Simulation summary

compound; symmetry; system; theory; result
rhombohedral AlBiO3; -; element: Bi; PBEsol, harmonic; "top-to-bottom frequency ratio of the lowest-lying gap in the PBEsol phonon spectrum (1 when there is no gap) 1.09; harmonic ZPVE at the GGA-PBEsol level 64.9 meV/atom; PBEsol vibrational entropy S_vib at 298 K 102.0 J/(mol K); PBEsol bismuth phonon band center 98 cm^-1; bismuth mean force constant ⟨F⟩ calculated with PBEsol 176 N/m; Bi RMS thermal displacement per Cartesian direction at 0 K from PBEsol 0.0316 Å"
BaHg2Pb2; I4/mmm; element: Ba; PBEsol, harmonic; "top-to-bottom frequency ratio of the lowest-lying gap in the PBEsol phonon spectrum (1 when there is no gap) 1.27; harmonic ZPVE at the GGA-PBEsol level 11.7 meV/atom; PBEsol vibrational entropy S_vib at 298 K 288.5 J/(mol K); PBEsol barium phonon band center 57 cm^-1; barium mean force constant ⟨F⟩ calculated with PBEsol 27 N/m; Ba RMS thermal displacement per Cartesian direction at 0 K from PBEsol 0.0481 Å"
BaCsI3; P4/nmm; -; PBEsol, harmonic; "top-to-bottom frequency ratio of the lowest-lying gap in the PBEsol phonon spectrum (1 when there is no gap) 1; harmonic ZPVE at the GGA-PBEsol level 11.1 meV/atom; PBEsol vibrational entropy S_vib at 298 K 288.0 J/(mol K); harmonic lattice specific heat at 298 K computed with the PBEsol functional 124.0 J/(mol K)"
CuNi3O4; Cmmm; -; PBEsol, harmonic; "top-to-bottom frequency ratio of the lowest-lying gap in the PBEsol phonon spectrum (1 when there is no gap) 1; harmonic ZPVE at the GGA-PBEsol level 50.0 meV/atom; PBEsol vibrational entropy S_vib at 298 K 182.4 J/(mol K); harmonic lattice specific heat at 298 K computed with the PBEsol functional 171.2 J/(mol K)"
filled skutterudite LaOs4P12; Im-3; element: La; PBEsol, harmonic; "top-to-bottom frequency ratio of the lowest-lying gap in the PBEsol phonon spectrum (1 when there is no gap) 1.26; harmonic ZPVE at the GGA-PBEsol level 52.3 meV/atom; PBEsol vibrational entropy S_vib at 298 K 377 J/(mol K); PBEsol lanthanum phonon band center 92 cm^-1; lanthanum mean force constant ⟨F⟩ calculated with PBEsol 78 N/m; La RMS thermal displacement per Cartesian direction at 0 K from PBEsol 0.0373 Å"
CrP2; Cmc21; -; PBEsol, harmonic; "top-to-bottom frequency ratio of the lowest-lying gap in the PBEsol phonon spectrum (1 when there is no gap) 1.07; harmonic ZPVE at the GGA-PBEsol level 61.3 meV/atom; PBEsol vibrational entropy S_vib at 298 K 52.2 J/(mol K)"
La4Si3; I-43d; -; PBEsol, harmonic; "top-to-bottom frequency ratio of the lowest-lying gap in the PBEsol phonon spectrum (1 when there is no gap) 1.24; harmonic ZPVE at the GGA-PBEsol level 25.7 meV/atom; PBEsol vibrational entropy S_vib at 298 K 273.0 J/(mol K)"
MgInAlO4; C2/m; -; PBEsol, harmonic; "top-to-bottom frequency ratio of the lowest-lying gap in the PBEsol phonon spectrum (1 when there is no gap) 1; harmonic ZPVE at the GGA-PBEsol level 73.8 meV/atom; PBEsol vibrational entropy S_vib at 298 K 110.6 J/(mol K)"
Fe2N5Tb3; Immm; -; PBEsol, harmonic; "top-to-bottom frequency ratio of the lowest-lying gap in the PBEsol phonon spectrum (1 when there is no gap) 1; harmonic ZPVE at the GGA-PBEsol level 62.4 meV/atom; PBEsol vibrational entropy S_vib at 298 K 211 J/(mol K)"
AgKTe; P6_3/mmc; element: Ag; PBEsol, harmonic; "top-to-bottom frequency ratio of the lowest-lying gap in the PBEsol phonon spectrum (1 when there is no gap) 1; harmonic ZPVE at the GGA-PBEsol level 17.3 meV/atom; PBEsol vibrational entropy S_vib at 298 K 144.0 J/(mol K); harmonic lattice specific heat at 298 K computed with the PBEsol functional 73.5 J/(mol K); PBEsol silver phonon band center 86 cm^-1; Ag RMS thermal displacement per Cartesian direction at 298 K from PBEsol 0.144 Å"
FLuTe; Pnma; -; PBEsol, harmonic; "top-to-bottom frequency ratio of the lowest-lying gap in the PBEsol phonon spectrum (1 when there is no gap) 1.27; harmonic ZPVE at the GGA-PBEsol level 29.8 meV/atom; PBEsol vibrational entropy S_vib at 298 K 112.8 J/(mol K)"
BeNa2O2; Ibam; -; PBEsol, harmonic; "top-to-bottom frequency ratio of the lowest-lying gap in the PBEsol phonon spectrum (1 when there is no gap) 1; harmonic ZPVE at the GGA-PBEsol level 69.8 meV/atom; PBEsol vibrational entropy S_vib at 298 K 91.5 J/(mol K)"
K3RbS2; P-4m2; element: K; PBEsol, harmonic; "top-to-bottom frequency ratio of the lowest-lying gap in the PBEsol phonon spectrum (1 when there is no gap) 1; harmonic ZPVE at the GGA-PBEsol level 21.8 meV/atom; PBEsol vibrational entropy S_vib at 298 K 250.2 J/(mol K); PBEsol potassium phonon band center 107 cm^-1; potassium mean force constant ⟨F⟩ calculated with PBEsol 29 N/m; K RMS thermal displacement per Cartesian direction at 0 K from PBEsol 0.0675 Å"
CoNi3O6; R3; -; PBEsol, harmonic; "top-to-bottom frequency ratio of the lowest-lying gap in the PBEsol phonon spectrum (1 when there is no gap) 1.04; harmonic ZPVE at the GGA-PBEsol level 73.8 meV/atom; PBEsol vibrational entropy S_vib at 298 K 148 J/(mol K); harmonic lattice specific heat at 298 K computed with the PBEsol functional 183 J/(mol K)"
PdSeSi; P2_13; -; PBEsol, harmonic; "top-to-bottom frequency ratio of the lowest-lying gap in the PBEsol phonon spectrum (1 when there is no gap) 1.36; harmonic ZPVE at the GGA-PBEsol level 40.3 meV/atom; PBEsol vibrational entropy S_vib at 298 K 82.8 J/(mol K)"
beta1-NiZn; P4/mmm; -; PBEsol, harmonic; "top-to-bottom frequency ratio of the lowest-lying gap in the PBEsol phonon spectrum (1 when there is no gap) 1; harmonic ZPVE at the GGA-PBEsol level 34.2 meV/atom; PBEsol vibrational entropy S_vib at 298 K 60.4 J/(mol K)"